Computed values

Formula & Symmetry & Case & Functional & Average lattice thermal conductivity at 300 K (r2SCAN+U) [W/m·K] & Smallest principal value of the lattice thermal conductivity tensor at 300 K from the Boltzmann transport equation with r²SCAN+U [W/m·K] & κ_L,max/κ_L,min at 300 K from the r²SCAN+U phonon BTE & Mean phonon Γ/ω at 300 K (r2SCAN+U BTE) [%] & off-diagonal share of the phonon thermal conductivity at 300 K in an r2SCAN+U BTE calculation [%] \\
\hline
Tl2TiO3 & Pnma & temperature: 300 & Boltzmann equation in r2SCAN+U & 1.11 & 0.82 & 2.01 & 5.51 & 22.05 \\